Calculated properties

- single-layer InSe covered by trigonal Ca(OH)$_2$(0001): r²SCAN+rVV10 (remark: an idealized interface; this method failed its lab check) high-frequency (clamped-ion) inverse interface capacitance 9.2 m²/F, additional equivalent oxide thickness (EOT) with clamped ions 3.2 Å